DFT results

When rhombohedral VIrNiSi₃ (R3m) is calculated with MACE-MPA-0 (machine-learned potential), the bulk elastic modulus is 154 GPa.